[r2SCAN+rVV10] Tb16B4Br23 [C2/m], (110) surface, ending in 5 Br (out of 9 Br) over 5 Tb: work function = 4.14 eV
[r²SCAN] BaIr2Si9(111) surface [C2/c], terminated by BaSi over 4 Si: work function = 3.46 eV
[r²SCAN] Fe5Ge(0001) surface [P-3m1], terminated by Ge over Fe: work function = 4.92 eV
[r²SCAN] Mg2BiN [P63/mmc], (10-10) surface: work function = 3.84 eV
[r²SCAN] Sr2AuAl7(112) surface [P4mm], terminated by 2 Al over Sr2Al4: work function = 3.90 eV
[r²SCAN] CeMg2Ni9(01-12) surface [R-3m], terminated by 3 Ni over Mg: work function = 4.33 eV
[r²SCAN] Sc4AuAl3 [P4/mmm], (104) surface: work function = 3.75 eV
[r²SCAN] ScFe3Si2 [P6/mmm], (10-11) surface: work function = 4.39 eV
[r²SCAN] ZrFe2Ge2 [I4/mmm], (103) surface: work function = 4.27 eV
[GGA-PBEsol] TiB [Pnma], (110) surface, 6.8 Å film: work function = 3.89 eV
[r²SCAN] RhAu2Zn3(100) surface [P4/mmm], terminated by 3 Zn over RhAu2: work function = 3.52 eV
[r²SCAN] MnPt7 [Fm-3m], (110) surface, ending in 4 Pt over MnPt3: work function = 5.13 eV